rhombohedral Al$_{2}$Ga$_{5}$P$_{3}$Sb$_{4}$ [R3m] by GAM → unit cell volume (hexagonal axes) 1114 Å³, number of formula units Z 3, volume per atom 26.53 Å³
tetragonal Ga$_{6}$TiLi [P4/mmm] by r2SCAN → unit cell volume (8 atoms) 124.2 Å³